NaLiO2 (space group P3m1) / PBEsol / unit cell volume: 83.18 Å³ / number of formula units Z: 2
Hf3Se (space group Cmcm) / r²SCAN / unit-cell volume: 319.8 Å³ / number of atoms in the cell: 16
CaAl2F8 (space group No. 11) / r²SCAN / unit-cell volume (Z = 4): 494.1 Å³ / volume per atom: 11.23 Å³
cubic perovskite RbUO3 / r²SCAN / unit cell volume: 81.30 Å³ / number of atoms in the cell: 5
MgIn2SiO6 (space group R-3) / r2SCAN+rVV10 / unit-cell volume (hexagonal axes): 303.2 Å³ / number of formula units Z: 3 / volume per atom: 10.11 Å³
TmAu3 (space group Pmmn) / BEEF-vdW / cell volume (8 atoms): 162.1 Å³
Hf3SiC (space group No. 63) / SevenNet-l3i5 (machine-learned potential) / volume of the conventional unit cell (20 atoms): 331.7 Å³ / volume per atom: 16.59 Å³
InCrSn2Cl8 (space group No. 2) / r2SCAN+U+rVV10 / conventional cell volume (Z = 1): 315.5 Å³ / volume per atom: 26.29 Å³
Na2AgTlBr2Cl4 (space group No. 1) / r2SCAN+SOC / unit cell volume (10 atoms): 266.3 Å³
Nb4CN3 (space group No. 31) / PET-MAD-S 1.6 (machine-learned potential) / cell volume V (16 atoms): 173.8 Å³ / volume per atom: 10.86 Å³
MnInO(AsO4) (space group No. 2) / r2SCAN+U+rVV10 / unit cell volume: 404.2 Å³ / number of atoms in the cell: 32 / volume per atom: 12.63 Å³
Cd5S3SeTe (space group No. 160) / PET-OMat-S (machine-learned potential) / volume of the unit cell (hexagonal axes): 862.8 Å³ / number of formula units Z: 3 / volume per atom: 28.76 Å³